{"compound": "Ni3La2As", "space_group": "Fmmm", "method": "DFT (r2SCAN)", "energy above hull [meV/atom]": 145, "cohesive energy [eV/atom]": 4.76, "states at Fermi level [per eV per atom]": 0.52, "unenhanced Sommerfeld coefficient [mJ/(mol K²)]": 7.32, "density [g/cm³]": 7.32}
{"compound": "Cr5B3", "space_group": "I4/mcm", "method": "DFT (r2SCAN)", "vibrational entropy (50 K) [J/(mol K)]": 1.6, "vibrational entropy (100 K) [J/(mol K)]": 17.6, "vibrational entropy (200 K) [J/(mol K)]": 71.2, "vibrational entropy (298 K) [J/(mol K)]": 123.2, "vibrational entropy (600 K) [J/(mol K)]": 240.8, "vibrational entropy (1000 K) [J/(mol K)]": 336.8, "experiment": "standard entropy 137.7 J/(mol K) (tetragonal, 298 K)"}